Computed values

## TaPtZn (P-62m)
r²SCAN results
tantalum electric field gradient (Vzz): 10.6 ×10²¹ V/m²
asymmetry parameter of the electric field gradient at Ta: 0.89
magnitude of e²qQ/h at the Ta site: 816 MHz
frequency of the uppermost Ta NQR line: 160 MHz
zinc electric field gradient (Vzz): 3.58 ×10²¹ V/m²
asymmetry parameter of the electric field gradient at Zn: 0.10

## LiAsF6·3H2O (P63mc)
r2SCAN+rVV10 results
pressure coefficient of the band gap dE_g/dP: -147 meV/GPa
computed V(dE_g/dV): 3.39 eV
computed direct band gap deformation potential ∂Eg,dir/∂ln V: 3.34 eV
bulk modulus −V(∂P/∂V): 23.0 GPa

## TaVIr6Al4 (I4/mmm), +2.4% uniaxial strain along [001]
r²SCAN results
remark: without LO-TO splitting
maximum zone-center phonon frequency (no LO-TO splitting): 389 1/cm

## AsTe3 (R-3m)
r2SCAN+rVV10 results
reflectivity at 450 nm: 94 %
reflectivity at 550 nm: 95 %
reflectivity at 633 nm: 96 %
reflectivity at 650 nm: 96 %

## ordered Ta0.4375Nb0.5625 (Pm-3m)
r²SCAN results
NN Nb–Nb separation: 2.86 angstrom
distance between the nearest tantalum and niobium atoms: 2.86 angstrom

## C16H12Cl2N2S3 (C2/c)
r2SCAN+rVV10 results
distance between the nearest carbon and hydrogen atoms: 1.08 angstrom
distance between the nearest carbon and nitrogen atoms: 1.31 angstrom
NN C–C separation: 1.39 angstrom
distance between the nearest carbon and sulfur atoms: 1.73 angstrom
distance between the nearest carbon and chlorine atoms: 1.74 angstrom

## C14H19N2O2 (Cc)
HSE06 results
computed smallest direct band-gap energy Eg,dir: 3.91 eV

## ordered Cs0.4Rb0.6F (C2/m)
r²SCAN results
electron effective mass: 0.51 m_e

## Mg3Pd7Si4 (C2/m)
r²SCAN results
C_abs/V of a small sphere in water (400–700 nm): 20 μm²/μm³
C_abs/V of a small sphere in water (700–1350 nm): 4.7 μm²/μm³

## a-(Al2O3)0.6(ZrO2)0.32(TiO2)0.08
r2SCAN+rVV10 results
remark: a learned potential made the glass; this method failed its lab check; its conductivities tend to be low
thermal conductivity at 100 K from Allen-Feldman theory: 0.496 W/m·K
thermal conductivity at 150 K from Allen-Feldman theory: 0.770 W/m·K
thermal conductivity at 200 K from Allen-Feldman theory: 0.981 W/m·K
thermal conductivity at 250 K from Allen-Feldman theory: 1.14 W/m·K
thermal conductivity at 400 K from Allen-Feldman theory: 1.40 W/m·K
thermal conductivity at 500 K from Allen-Feldman theory: 1.49 W/m·K

## V4Co5 (I4/mmm)
r²SCAN results
maximum sphere-projected spin moment: 1.25 μ_B
relative energy of the lowest-lying non-altermagnetic spin structure (lowest altermagnet taken as zero): -51 meV per magnetic atom

## ZnGeO3 (Amm2), +3% uniaxial strain along [010]
HSE06 results
computed minimum direct band gap: 3.285 eV

## Mg5PaN5 (C2/m)
r²SCAN results
m*h,b: 0.30 m_e
hole effective mass at 9° from the a* axis: 8.8 m_e
hole effective mass at 9° from the c axis: 27 m_e

## Fe2B–ZnO(000-1) interface
r2SCAN with HSE06 band edges results
remark: this method failed its lab check
n-type SBH: -0.16 eV
p-type SBH: 2.66 eV

## chalcopyrite MgSiP2 (I-42d), hole carriers
r2SCAN+SOC results
S (300 K, doping 1e+18 cm⁻³): 431 uV/K
S (300 K, doping 1e+19 cm⁻³): 251 uV/K
S (300 K, doping 1e+20 cm⁻³): 159 uV/K
S (300 K, doping 1e+21 cm⁻³): 103 uV/K

## Mg2VF6 (P42/mnm)
r2SCAN+U results
specific heat at constant volume at 298 K: 0.856 kJ/(kg K)